According to DFT-r2SCAN, K2Ag [P6/mmm] has a unit cell volume of 113.7 Å³ and a number of atoms in the cell of 3. At the DFT-PBEsol level, rock-salt CaS shows a unit cell volume of 178.6 Å³ and a number of formula units Z of 4. At the DFT-r2SCAN level, orthorhombic Nb4Pt [No. 69] shows a unit cell volume (20 atoms) of 347.7 Å³. According to DFT-r2SCAN, orthorhombic TaOs [No. 65] has a cell volume of 256.0 Å³ and a number of formula units Z of 8. According to r²SCAN+rVV10, tetragonal TiCu2Ga [No. 123] has a unit cell volume of 54.17 Å³ and a number of atoms in the cell of 4. According to optB88-vdW, monoclinic Tl2TeI6 [No. 14] has a unit cell volume of 737.8 Å³ and a number of formula units Z of 2. At the r²SCAN+SOC level, monoclinic Cu4SiGeS4Te2 [No. 8] shows a unit cell volume of 492.0 Å³ and a number of atoms in the cell of 24. At the r²SCAN+SOC level, cubic LiZnGe [No. 216] shows a unit-cell volume of 193.7 Å³ and a number of formula units Z of 4.